Computed values

1. AgInGeSe2S2 (C2), Ga_Ge defect: the study of a defect (r2SCAN, along one configuration coordinate) room-temperature linewidth of the acceptor emission band 0.29 eV, defect Huang-Rhys factor S 11.8